In₂Al₄N₅P [#156]; DFT-LDA; conventional cell volume (12 atoms) 158.0 Å³
BiCuO₂ [#11]; r2SCAN meta-GGA; unit cell volume (8 atoms) 129.1 Å³; volume per atom 16.14 Å³
PbZn₂SeTe₂ [#156]; PET-OMat-S (machine-learned potential); unit cell volume (6 atoms) 193.3 Å³; volume per atom 32.22 Å³
Al3N2P [I-4m2]; DFT (PBEsol); cell volume 158.1 Å³; number of atoms in the cell 12
Ca₂Mg₂SiGe [#26]; MACE-MPA-0 (machine-learned potential); unit cell volume 277.6 Å³; number of formula units Z 2
In7Ge5 [Pmm2]; PET-MAD-S 1.6 (machine-learned potential); conventional cell volume 280.0 Å³; number of formula units Z 1; volume per atom 23.34 Å³
Zr₃NiIr₂Ga₃ [#189]; r2SCAN meta-GGA; cell volume (9 atoms) 149.3 Å³
RhPt₂Mg₃ [#123]; MACE-MPA-0 (machine-learned potential); unit cell volume (6 atoms) 93.09 Å³
Sc2Cu4As5 [I4/mmm]; r2SCAN+rVV10; unit-cell volume 357.5 Å³; number of formula units Z 2
LaIr₂SnGe [#129]; r2SCAN meta-GGA; cell volume 200.7 Å³; number of formula units Z 2
B2 HfCo [Pm-3m]; RPBE; volume of the conventional unit cell (Z = 1) 32.72 Å³
Ba₇Ca₈Ni(O₂)₁₆ [#1]; PBE0; volume of the unit cell 707.5 Å³; number of atoms in the cell 48; volume per atom 14.74 Å³